We ran r²SCAN with HSE06 band edges on F on O's site in Sr3B6O11F2 [P21] (site 2a at 0.31 0.02 0.69, in the growth that favours it most) and found that its ΔHf (EF = E_VBM + Eg/2) is 1.11 eV.